First-principles data

compound, space group, method, result
InAl4SbAs4, R3m, PBEsol, "unit cell volume (hexagonal axes, 30 atoms) 752.3 Å³"
TiGe2O6, C2, PBE+U, unit cell volume 276.4 Å³; number of atoms in the cell 18; volume per atom 15.36 Å³
CaLuO2Cl, P2/m, r²SCAN+U, unit cell volume 167.5 Å³; number of atoms in the cell 10; volume per atom 16.75 Å³
Fe5Co4, I4/mmm, r2SCAN, unit cell volume 205.2 Å³; number of formula units Z 2